According to DFT-r2SCAN, Ba4 Hf5 O15 Pb1 (#123) has a unit-cell volume of 358.5 Å³, a number of atoms in the cell of 25 and a volume per atom of 14.34 Å³.

At the vdW-DF-cx level, tongbaite (Cr3C2) shows a unit-cell volume of 171.4 Å³, a number of formula units Z of 4 and a volume per atom of 8.570 Å³.

According to DFT-PBEsol, Ruddlesden-Popper Ba2ZrO4 (I4/mmm) has a unit-cell volume (14 atoms) of 233.4 Å³ and a volume per atom of 16.67 Å³.

According to r2SCAN+rVV10, Bi7ZrSb24Se48 (Cm) has a unit-cell volume (Z = 2) of 4498 Å³.

At the HSE06+D3(BJ) level, C6H2F4 (P21/c) shows a unit-cell volume of 281.4 Å³, a number of atoms in the cell of 24 and a volume per atom of 11.73 Å³.

At the SevenNet-0 (machine-learned potential) level, CSi3O8 (P-4) shows a unit-cell volume (12 atoms) of 153.5 Å³.

According to DFT-r2SCAN, Co4 Fe3 Ge1 (#123) has a unit-cell volume (Z = 1) of 92.40 Å³ and a volume per atom of 11.55 Å³.

According to EAM (force field), Ta2 W1 (#139) has a unit-cell volume of 103.0 Å³, a number of atoms in the cell of 6 and a volume per atom of 17.17 Å³.

According to r2SCAN+SOC, WRh2Cu (Fmmm) has a unit-cell volume (16 atoms) of 218.2 Å³.

At the MACE-MPA-0 (machine-learned potential) level, LaHgHfSb3 (P21/m) shows a unit-cell volume (Z = 2) of 333.9 Å³.

At the DFT-PBEsol level, Hf4ZrNi5 (P4/mmm) shows a unit-cell volume of 155.0 Å³, a number of formula units Z of 1 and a volume per atom of 15.50 Å³.

According to SevenNet-0 (machine-learned potential), Hg1 S2 Zn1 (#156) has a unit-cell volume of 94.01 Å³ and a number of formula units Z of 1.

At the DFT-PBEsol level, F6 Li1 Rb1 Te1 (#149) shows a unit-cell volume of 161.2 Å³ and a number of formula units Z of 1.

According to DFT-r2SCAN, Al1 B2 Rh5 Sc2 (#127) has a unit-cell volume (Z = 2) of 261.6 Å³.

At the DFT-r2SCAN level, Nb1 O3 Ra1 (#194) shows a unit-cell volume of 302.2 Å³ and a number of atoms in the cell of 20.

At the MACE-MPA-0 (machine-learned potential) level, Ca2AuAs (R3m) shows a unit-cell volume (hexagonal axes, 12 atoms) of 343.9 Å³.

At the DFT-r2SCAN level, Bi3 Lu2 Y1 (#193) shows a unit-cell volume (12 atoms) of 373.7 Å³ and a volume per atom of 31.14 Å³.

According to DFT (LDA), Hg1 Mg2 S4 Zn1 (#156) has a unit-cell volume of 174.2 Å³ and a number of formula units Z of 1.

At the r2SCAN+U level, Ca16 Mo15 O48 Si1 (#2) shows a unit-cell volume of 947.2 Å³ and a number of atoms in the cell of 80.

According to HSE03, As6 Ca4 Cu8 Ge1 Sn1 (#121) has a unit-cell volume of 730.6 Å³ and a number of formula units Z of 2.

At the SevenNet-0 (machine-learned potential) level, Cd2 Mo1 N4 W1 (#187) (remark: doubtful: it relaxed to a cell whose proportions differ from the given one's by over 8%) shows a unit-cell volume of 94.71 Å³, a number of formula units Z of 1 and a volume per atom of 11.84 Å³.

At the BEEF-vdW level, Ru4 Ta2 W3 (#164) shows a unit-cell volume of 142.9 Å³, a number of atoms in the cell of 9 and a volume per atom of 15.88 Å³.

At the PET-OMat-S (machine-learned potential) level, hexagonal WO3 (P6/mmm) shows a unit-cell volume of 187.8 Å³ and a number of atoms in the cell of 12.

According to DFT-PBEsol, Cr1 Nb1 Zn4 (#216) has a unit-cell volume (Z = 4) of 331.4 Å³.